Computed values

Calculations on orthorhombic CoLa<sub>2</sub>O<sub>4</sub> in Cmce with DFT-r2SCAN yield a cell volume of 385.8 Å³, a number of formula units Z of 4 and a volume per atom of 13.78 Å³.
Calculations on monoclinic NiRh<sub>4</sub>Fe in Pm with DFT-PBEsol yield a unit cell volume of 77.13 Å³ and a number of atoms in the cell of 6.
Calculations on orthorhombic MgGeP<sub>2</sub> in Pna2<sub>1</sub> with vdW-DF-cx yield a volume of the unit cell of 365.4 Å³ and a number of formula units Z of 4.
Calculations on tetragonal AuScC<sub>2</sub> in P4/nmm with DFT-PBE yield a cell volume V of 107.3 Å³ and a number of atoms in the cell of 8.